{"formula": "stishovite (SiO2)", "sg": "P42/mnm", "xc": "DFT-LDA", "directionally averaged hole effective mass (harmonic mean) [mₑ]": 1.241}
{"formula": "B2NAs", "sg": "P-4m2", "case": "at a pressure of 6 GPa", "xc": "DFT (PBEsol)", "softest optical mode frequency at q = 0 (negative if unstable) [1/cm]": 302.6}
{"formula": "BiSBr", "sg": "P3m1", "expt.": "BiSBr (Pnma): density = 6.83 g/cm³ (298 K, X-ray)", "xc": "r2SCAN+rVV10", "density ρ [g/cc]": 5.96, "formation energy with respect to competing phases [meV/atom]": 51, "atomization energy per atom [eV per atom]": 2.97}
{"formula": "LuScInN3", "sg": "I4mm", "xc": "PET-MAD-S 1.6 (machine-learned potential)", "bulk modulus [GPa]": 179}